compound & space group & functional & result \\
\hline
rhombohedral NaCoF6 & R-3m, #166 & r²SCAN+U & hole mass (in the ab plane) 3.1 m_e; hole mass (along c) 10 m_e \\
U2Cm3O10 & Cm & r²SCAN+U & hole mass (along b) 1.9 m_e; hole mass (at 8° from the normal to the ab plane) 2.4 m_e; hole mass (at 8° from a) 6.3 m_e \\
tetragonal BaAcFeO4 & I4mm, #107 & r²SCAN+U & hole mass (in the ab plane) 0.80 m_e; hole mass (along c) 22 m_e \\
rhombohedral ReC2O2I2 & R-3, #148 & r²SCAN+rVV10 & hole mass (in the ab plane) 3.7 m_e; hole mass (along c) 13 m_e \\
MgTiN2 & I41/amd & DFT (r2SCAN) & hole mass (in the ab plane) 0.69 m_e; hole mass (along c) 0.37 m_e \\
Cd(NH3)2S & C2/c & r²SCAN+rVV10 & hole mass (along c) 0.60 m_e; hole mass (along b) 3.1 m_e; hole mass (normal to the bc plane) 19 m_e \\
trigonal Rb3OsBr2F6 & P-3m1, #164 & DFT (r2SCAN) & hole mass (in the ab plane) 26 m_e; hole mass (along c) 5.6 m_e \\
RbK3S2 & Pmc21 & r²SCAN+rVV10 & hole mass (along a) 1.9 m_e; hole mass (along c) 6.9 m_e; hole mass (along b) 17 m_e \\
Na4Tb3YSe8 & R-3m & r²SCAN+rVV10 & hole mass (in the ab plane) 0.59 m_e; hole mass (along c) 2.4 m_e \\
monoclinic Ca2YWO6 & C2/m, #12 & r²SCAN+U & hole mass (along c) 3.7 m_e; hole mass (along b) 4.3 m_e \\
orthorhombic Ba2CdNpS5 & Cmc21, #36 & r²SCAN+rVV10 & hole mass (along a) 1.6 m_e; hole mass (along b) 5.4 m_e; hole mass (along c) 5.4 m_e \\
monoclinic Co(VO)2(PO4)2 & P21/c, #14 & r²SCAN+U & hole mass (along b) 37 m_e \\